Computed values

Calculations on the Mg_{Ga}–Ca_{Ga} pair in α-gallium nitride with hybrid DFT (HSE06) (remark: shallow levels aren't counted) yield a most negative stable charge state of -2 e.